First-principles data

Q: What does PBEsol give for monoclinic CaBi2O4 in C2/m?
A: The median energy of the optical transitions is 6.074 eV.

Q: What does rev-vdW-DF2 give for orthorhombic SbF3 in Ama2?
A: The median energy of the optical transitions is 7.237 eV.

Q: What does PBEsol give for trigonal KAgPtF6 in P312 (biaxial ε∥ = +1%, (0001) plane)?
A: The median energy of the optical transitions is 6.917 eV, the energy relative to the unstrained cell is 0.586 meV/atom and the mean in-plane stress, positive in tension is 0.607 GPa.

Q: What does TASK give for BaAl2TiO6 in R-3 (on the lattice of BaAl2HfO6)?
A: The median energy of the optical transitions is 10.20 eV.

Task: estimate the r²SCAN result for rhombohedral ordered Zn0.5Cd0.5CN2 in R-3m (superlattice with a 2 + 2 repeat).
Answer: median energy of the optical transitions 7.405 eV

Q: What does r²SCAN+D4 give for orthorhombic ordered AlSb0.5As0.5 in Cmmm (superlattice with a 3 + 3 repeat)?
A: The median energy of the optical transitions is 4.316 eV.

Q: What does r²SCAN give for BiSbNb2O8 in Cm (2 + 2 superlattice)?
A: The median energy of the optical transitions is 6.138 eV.